Nd4C6H3 in I-43d by r²SCAN+rVV10 (remark: 4f moments left out) → magnetic moment 0.00 μB/formula unit
NOY$_{2}$ in No. 187 by r2SCAN → total spin moment 0.00 μB/formula unit
Br$_{2}$O$_{2}$Ta in No. 2 by r²SCAN+rVV10 → net moment 0.00 μB per formula unit
MnO$_{6}$Ti$_{2}$Y in No. 137 by r2SCAN (remark: the magnetic order is undecided) → magnetic moment per formula unit 1.0 μB
BCr$_{3}$Fe$_{3}$Ga$_{2}$ in No. 189 by r2SCAN → net magnetic moment per formula unit 0.00 μB
Ga$_{8}$P$_{7}$Sb in No. 216 by r2SCAN → net magnetic moment per formula unit 0.00 μB
Cu4NiGa3Te8 in P-4 by r2SCAN → magnetic moment 0.00 μB/formula unit
Al$_{2}$N$_{2}$O$_{3}$SiSr in No. 19 by r2SCAN → net moment 0.00 μB per formula unit
N$_{38}$Zr$_{37}$ in No. 148 by r2SCAN → total magnetic moment 0.00 μB per formula unit
Sr3Fe2O5Cl2 in I4/mmm by r²SCAN+U → magnetic moment 0.00 μB per formula unit
InNbTe$_{3}$ in No. 38 by r²SCAN+rVV10 (remark: the magnetic order is undecided) → total spin moment 0.06 μB per formula unit
As$_{2}$Cs$_{4}$S$_{2}$Zn$_{3}$ in No. 66 by HSE06+D3 → total spin moment 0.00 μB per formula unit
Al$_{3}$IrSc$_{2}$ in No. 194 by r2SCAN → magnetic moment 0.00 μB per formula unit
rock-salt LaAs in Fm-3m by r2SCAN → total spin moment 0.00 μB per formula unit
LiHfPtAl in F-43m by HSEsol → net magnetic moment per formula unit 0.00 μB
VMn4Fe3Al3 in Cmcm by r2SCAN → magnetic moment per formula unit 0.05 μB
Co$_{4}$Fe$_{3}$Ni in No. 115 by PBEsol (remark: another spin order may be lower) → total magnetic moment 14.37 μB/formula unit
I$_{6}$MnSbTl in No. 149 by r2SCAN (remark: other calculations of this phase find no net moment) → magnetic moment per formula unit 5.00 μB
Zn$_{11}$Zr$_{3}$ in No. 71 by r2SCAN → total magnetic moment 0.00 μB per formula unit
24R-silicon carbide by HSE06 → magnetic moment per formula unit 0.00 μB
Co$_{2}$Pa in No. 227 by r2SCAN → net moment 0.00 μB per formula unit
MgS$_{6}$Y$_{2}$Zr in No. 14 by r²SCAN+rVV10 → total magnetic moment per formula unit 0.00 μB
gadolinium niobate (GdNbO$_{4}$) in No. 141 by HSE06 (remark: other calculations of this phase find no net moment) → magnetic moment 7.00 μB/formula unit
AgLi$_{12}$Pa$_{3}$Se$_{16}$ in No. 5 by r2SCAN → total magnetic moment 0.00 μB per formula unit
strontium lutetium oxide (SrLu$_{2}$O$_{4}$) in No. 63 by r2SCAN → magnetic moment 0.00 μB/formula unit
Cr$_{5}$Li$_{4}$O$_{16}$Ti$_{3}$ in No. 8 by r²SCAN+U → magnetic moment per formula unit 14.0 μB
Al$_{2}$Hg$_{2}$Li$_{4}$S$_{9}$Si in No. 5 by r2SCAN → net moment per formula unit 0.00 μB
La$_{3}$Si$_{8}$Th in No. 21 by r2SCAN → net magnetic moment 0.00 μB/formula unit
BaNi$_{2}$Sn$_{2}$ in No. 129 by r²SCAN+rVV10 → net magnetic moment per formula unit 0.00 μB
Ce2O2Se in Pnnm by r2SCAN → total spin moment 2.0 μB/formula unit
CaBiO3 in R3 by r²SCAN+rVV10 → magnetic moment per formula unit 0.00 μB
F$_{6}$GaNaNi in No. 146 by r²SCAN+U → magnetic moment 0.00 μB per formula unit